According to r²SCAN, CoPSe (P2₁3, cubic) has a volume of the unit cell (12 atoms) of 174.0 Å³.

According to r²SCAN, Cu₂Ta₃ (I4/mmm, tetragonal) has a conventional cell volume (10 atoms) of 155.7 Å³.

According to r2SCAN+rVV10, Sc3In3ZrSe8 (R-3m) has a cell volume V (hexagonal axes) of 1175 Å³ and a number of atoms in the cell of 45.

According to GGA-PBE, Ga2SiSe (I-42d) has a cell volume V (Z = 4) of 384.0 Å³.